Calculated properties

Formula & Space group & Method & Remark & Result \\
\hline
rhombohedral RbNaNb₂O₆ & R3, No. 146 & r²SCAN+rVV10 & - & unit cell volume (hexagonal axes) 771.6 Å³; number of atoms in the cell 60 \\
tetragonal W₈Cr & I4/mmm, No. 139 & r2SCAN & - & unit cell volume (18 atoms) 278.4 Å³ \\
trigonal AgScO₂ & P3m1, No. 156 & r2SCAN & - & unit cell volume (4 atoms) 61.18 Å³ \\
trigonal RhRu₂Ag & P3m1, No. 156 & AM05 & - & unit cell volume 56.81 Å³; number of formula units Z 1 \\
orthorhombic NbMo₅ & Cmmm, No. 65 & PBE & - & unit cell volume (12 atoms) 195.3 Å³; volume per atom 16.28 Å³ \\
tetragonal U₂N₂Te & I4/mmm, No. 139 & PET-OMat-S (machine-learned potential) & - & unit-cell volume (10 atoms) 190.2 Å³ \\
rutile nickel fluoride & - & PET-OMat-S (machine-learned potential) & - & unit cell volume 69.04 Å³; number of formula units Z 2 \\
LiZnC12 & P6/mmm & MACE-MPA-0 (machine-learned potential) & doubtful: it relaxed to a cell whose proportions differ from the given one's by over 8% & volume of the unit cell 167.9 Å³; number of atoms in the cell 14 \\